Formula; Space group; Case; Method; Result
B2 CoAl; Pm-3m; (110) surface, ending in CoAl over CoAl; r2SCAN; site-projected magnetic moment of the outermost Co atoms 1.28 μB
InVF4(100); C2/c, #15; terminated by half a plane of In, with F beneath; r²SCAN+U; site-projected magnetic moment of the outermost V atoms 1.50 μB
LaMnSiN; P4/nmm; (101) surface, ending in La over Mn; r2SCAN; site-projected magnetic moment of the outermost Mn atoms 3.59 μB
Zn2MnPd2O8(31-1); C2/m, #12; O-terminated, with O and PdO beneath; r2SCAN; site-projected magnetic moment of the outermost Mn atoms 2.31 μB
Cu2Ti3O8(110); C2/m, #12; O-terminated, with O and Cu beneath; r2SCAN; site-projected magnetic moment of the outermost Cu atoms 0.63 μB
C8H9CoNO6(110); P-1, #2; terminated by H (out of HON), with 2 H (out of 3 H), H (out of 3 H), ON (out of HON) and 2 H beneath; r²SCAN+rVV10; site-projected magnetic moment of the outermost Co atoms 2.55 μB